Simulation summary

Within r²SCAN+rVV10, Li2NpSnBr8 in P-1 is found to have a mh at 5° to [001] of 0.51 m_0, a hole mass mh at 12 degrees from [1−10] of 2.3 m_0 and a hole mass mh at 8 degrees from [110] of 10 m_0.
FeGeOSe in Pca2_1 was studied in r2SCAN, where its hole effective mass along the c axis equals 3.0 m_0 and its mh* along a equals 12 m_0.
CeIBr3 in C2/m was studied in r²SCAN+rVV10, where its b-axis hole mass mh,b equals 5.4 m_0, its hole mass mh at 6 degrees from [101] equals 5.5 m_0 and its hole mass mh at 17 degrees from [10−1] equals 7.5 m_0.
Within r2SCAN, KSnF3 in P-1 is found to have a hole effective mass at 17° from the a axis of 2.0 m_0, a hole mass 17° off the (010) normal of 3.4 m_0 and a valence-band hole effective mass at an angle of 3° to the reciprocal axis c* of 20 m_0.
Within r²SCAN+U, NbMoO4 in Cmmm is found to have a b-axis hole mass mh,b of 1.1 m_0, a mh* along a of 3.3 m_0 and a hole effective mass along the c axis of 3.4 m_0.
Within r²SCAN+U, CrSnO4 in P2_1/c is found to have a mh at 16° to [001] of 2.1 m_0, a b-axis hole mass mh,b of 2.2 m_0 and a hole effective mass at 16° from the a* axis of 7.0 m_0.
Within r²SCAN+U, LaNiPuO6 in P-31c is found to have a hole effective mass in the ab plane of 5.5 m_0.
Within r²SCAN+rVV10, C18H14CuN8O8S2 in P-1 is found to have a hole effective mass at 3° from the b axis of 4.2 m_0 and a hole effective mass at 13° from the a axis of 13 m_0.
SrPdCr2O8 in P-3 was studied in r2SCAN, where its hole effective mass in the ab plane equals 4.9 m_0 and its hole effective mass along the c axis equals 4.8 m_0.
FrLiMgSe2 in I-4m2 was studied in r²SCAN+rVV10, where its hole effective mass in the ab plane equals 2.6 m_0 and its hole effective mass along the c axis equals 2.1 m_0.
Within r2SCAN, BaTi2O5 in C2 is found to have a b-axis hole mass mh,b of 1.7 m_0 and a hole effective mass along the c axis of 5.9 m_0.
AgAuBr4 in C2/c was studied in r²SCAN+rVV10, where its b-axis hole mass mh,b equals 0.80 m_0, its valence-band hole effective mass at an angle of 5° to the reciprocal axis c* equals 1.3 m_0 and its hole effective mass at 5° from the a axis equals 3.0 m_0.
Within r²SCAN+rVV10, Na2SiSe4 in C2/m is found to have a b-axis hole mass mh,b of 0.54 m_0, a mh at 18° to [001] of 1.1 m_0 and a hole effective mass at 18° from the a* axis of 3.0 m_0.
double perovskite Ca2LuNbO6 was studied in r2SCAN, where its valence-band hole effective mass at an angle of 10° to the reciprocal axis c* equals 1.2 m_0, its b-axis hole mass mh,b equals 4.8 m_0 and its hole effective mass at 10° from the a axis equals 5.8 m_0.
strontium metatantalate (SrTa2O6) in P4/mmm was studied in r2SCAN, where its hole effective mass in the ab plane equals 2.4 m_0 and its hole effective mass along the c axis equals 1.4 m_0.
Na2CeMgSe4 in P2/m was studied in r²SCAN+rVV10, where its hole effective mass at 3° from the a* axis equals 1.1 m_0, its mh at 3° to [001] equals 2.3 m_0 and its b-axis hole mass mh,b equals 4.7 m_0.
BiSeAt in P3m1 was studied in r²SCAN+rVV10, where its hole effective mass in the ab plane equals 0.63 m_0 and its hole effective mass along the c axis equals 1.1 m_0.
Within r2SCAN, LaCm3(PO4)4 in Cm is found to have a hole mass mh at 9 degrees from [101] of 20 m_0, a b-axis hole mass mh,b of 27 m_0 and a hole mass mh at 9 degrees from [10−1] of 46 m_0.
Within r²SCAN+rVV10, Mg2HgZnSe4 in I-42m is found to have a hole effective mass in the ab plane of 0.87 m_0 and a hole effective mass along the c axis of 1.0 m_0.
Within r2SCAN, Cs2PbPuO6 in C2/m is found to have a b-axis hole mass mh,b of 8.7 m_0, a mh at 3° to [001] of 11 m_0 and a hole effective mass at 3° from the a* axis of 24 m_0.
SrMg5Sb4 in P-3m1 was studied in r²SCAN+rVV10, where its hole effective mass in the ab plane equals 0.91 m_0 and its hole effective mass along the c axis equals 0.14 m_0.
Within r2SCAN, Li3Ce2AgS6 in C2/m is found to have a hole effective mass along the c axis of 0.38 m_0 and a b-axis hole mass mh,b of 1.2 m_0.
Within r2SCAN, GdY3O6 in C2 is found to have a mh* normal to the bc plane of 4.5 m_0, a b-axis hole mass mh,b of 5.8 m_0 and a hole effective mass along the c axis of 9.6 m_0.
Ba2SmMoO6 in P-1 was studied in r²SCAN+U, where its hole mass mh at 5 degrees from [1−10] equals 3.4 m_0, its valence-band hole effective mass at an angle of 8° to the reciprocal axis c* equals 3.7 m_0 and its hole mass mh at 6 degrees from [110] equals 32 m_0.
Tl2Ag2GeTe4 in Fmm2 was studied in r²SCAN+rVV10, where its b-axis hole mass mh,b equals 0.14 m_0, its hole effective mass along the c axis equals 0.93 m_0 and its mh* along a equals 2.5 m_0.
MgAl6O10 in Cm was studied in r2SCAN, where its mh* along a equals 1.4 m_0 and its b-axis hole mass mh,b equals 8.7 m_0.
Na3Li2AgCl6 in C2/m was studied in r2SCAN, where its hole mass mh at 4 degrees from [101] equals 2.2 m_0, its b-axis hole mass mh,b equals 6.6 m_0 and its hole mass mh at 4 degrees from [10−1] equals 41 m_0.
Within r²SCAN+U, SrV2(PO4)2·2H2O in C2/m is found to have a hole effective mass at 5° from the a axis of 5.8 m_0, a b-axis hole mass mh,b of 12 m_0 and a valence-band hole effective mass at an angle of 5° to the reciprocal axis c* of 20 m_0.
Ba2InRuO6 in P-3m1 was studied in r2SCAN, where its hole effective mass in the ab plane equals 3.8 m_0 and its hole effective mass along the c axis equals 12 m_0.
AuCrS4 in P2/m was studied in r2SCAN, where its hole effective mass at 4° from the a axis equals 0.41 m_0, its b-axis hole mass mh,b equals 0.64 m_0 and its valence-band hole effective mass at an angle of 4° to the reciprocal axis c* equals 0.95 m_0.
Within r²SCAN+rVV10, C18H17Cl2NO5 in P1 is found to have a hole effective mass at 15° from the a axis of 0.88 m_0 and a hole mass 15° off the (010) normal of 3.0 m_0.
K3TmBi2S6 in C2/m was studied in r²SCAN+rVV10, where its b-axis hole mass mh,b equals 0.63 m_0 and its mh* along a equals 0.67 m_0.